First-principles data

| compound | space group | method | result |
|---|---|---|---|
| YSc3Al2N6 | P2/m, monoclinic | vdW-DF3-opt2 | volume of the conventional unit cell (12 atoms) 132.6 Å³ |
| CuSc | Cmcm, orthorhombic | PBEsol | unit-cell volume 136.7 Å³; number of atoms in the cell 8; volume per atom 17.09 Å³ |
| L10 TiAl | - | PBE | cell volume V 32.48 Å³; number of atoms in the cell 2; volume per atom 16.24 Å³ |
| Sr2Cu2NpSe5 | C2/m, monoclinic | r2SCAN+rVV10 | cell volume (Z = 2) 481.0 Å³ |
| Pd2P4S5O7 | P1, triclinic | HSE06 | cell volume 306.9 Å³; number of formula units Z 1; volume per atom 17.05 Å³ |
| BSe | R-3m, rhombohedral | r2SCAN+rVV10 | conventional cell volume (hexagonal axes, 12 atoms) 194.9 Å³ |
| FePtNi2 | F222, orthorhombic | PBEsol | volume of the conventional unit cell (16 atoms) 190.7 Å³; volume per atom 11.92 Å³ |
| Mn2FeGa | F-43m | MACE-MPA-0 (machine-learned potential) | unit cell volume 196.0 Å³; number of atoms in the cell 16; volume per atom 12.25 Å³ |
| TaCr2 | Fd-3m, cubic | r²SCAN | unit cell volume (24 atoms) 327.8 Å³; volume per atom 13.66 Å³ |
| ScAgCuIn | F-43m | BEEF-vdW | volume of the conventional unit cell (16 atoms) 297.4 Å³ |
| half-Heusler VCoSn | - | PBE | conventional cell volume 195.7 Å³; number of formula units Z 4 |
| Na2PdC2 | P-3m1, trigonal | r2SCAN+rVV10 | conventional cell volume 88.00 Å³; number of formula units Z 1; volume per atom 17.60 Å³ |